At the rMS-RPBEl level, K₂SiN₂ (#139) shows a unit cell volume of 238.6 Å³ and a number of formula units Z of 2.
According to DFT-PBEsol, Ta2Pd5RuSi4 (I4/mmm) has a volume of the unit cell of 339.5 Å³ and a number of formula units Z of 2.
At the r²SCAN+rVV10 level, Ca₂RhN₂ (#139) shows a cell volume (10 atoms) of 157.2 Å³ and a volume per atom of 15.72 Å³.
According to DFT-HSE06, NaBO₂ (#36) has a volume of the conventional unit cell (16 atoms) of 210.6 Å³.
At the r²SCAN+SOC level, AgHg₂InS₄ (#121) shows a unit cell volume of 402.6 Å³ and a number of atoms in the cell of 16.
According to AM05, Ru2CuAl (P4/mmm) has a cell volume V (4 atoms) of 50.86 Å³.
At the DFT-PBEsol level, AlTlBi₂ (#122) shows a cell volume of 574.0 Å³ and a number of atoms in the cell of 16.
According to SevenNet-l3i5 (machine-learned potential), Mg₃NiAu₂ (#123) has a volume of the unit cell (Z = 1) of 100.9 Å³.
At the optB88-vdW level, Sr₃GaO (#221) shows a unit-cell volume (5 atoms) of 133.8 Å³.
According to HSE06+D3, Kr (#194) has a unit cell volume (2 atoms) of 113.9 Å³ and a volume per atom of 56.97 Å³.
According to DFT-PBEsol, CaAu₂Cd₅ (#71) has a cell volume V of 343.7 Å³ and a number of atoms in the cell of 16.
According to DFT-PBEsol, wurtzite GaAs has a unit-cell volume (4 atoms) of 92.05 Å³.
At the PET-OMAD-S (machine-learned potential) level, In₂B₂P₃Sb (#160) shows a unit-cell volume (hexagonal axes, 24 atoms) of 472.6 Å³.
According to GFN1-xTB (tight binding), GeSi₅N₈ (#82) has a volume of the conventional unit cell of 298.2 Å³, a number of formula units Z of 2 and a volume per atom of 10.65 Å³.
At the PBE+U level, NaAg₂MnF₆ (#14) shows a unit cell volume of 284.8 Å³ and a number of formula units Z of 2.
According to SevenNet-0 (machine-learned potential), Zr₆Ge₂N (#162) has a unit-cell volume of 187.8 Å³ and a number of atoms in the cell of 9.
At the DFT-PBEsol level, CoNiAl₂ (#123) shows a unit-cell volume (Z = 1) of 46.00 Å³.
According to DFT-HSE06, Al₃N₂Sb (#119) has a volume of the conventional unit cell of 185.9 Å³, a number of formula units Z of 2 and a volume per atom of 15.49 Å³.
According to DFT-PBEsol, RbK2LuBr6 (R3) has a unit cell volume (hexagonal axes, 30 atoms) of 1142 Å³.
According to DFT-r2SCAN, BaPtZn₂Sn (#107) has a cell volume of 232.5 Å³, a number of formula units Z of 2 and a volume per atom of 23.25 Å³.
At the DFT-PBEsol level, Ti₂RhPtAl₂ (#187) shows a unit cell volume (Z = 1) of 88.03 Å³ and a volume per atom of 14.67 Å³.
According to DFT-r2SCAN, LaMg₂Ni (#63) has a conventional cell volume (Z = 4) of 357.0 Å³ and a volume per atom of 22.31 Å³.
According to DFT-r2SCAN, PaReO6 (R-3) has a unit cell volume (hexagonal axes, 24 atoms) of 369.8 Å³.
According to MACE-MPA-0 (machine-learned potential), Cu₂GaTiS₄ (#82) has a unit cell volume (Z = 2) of 309.3 Å³ and a volume per atom of 19.33 Å³.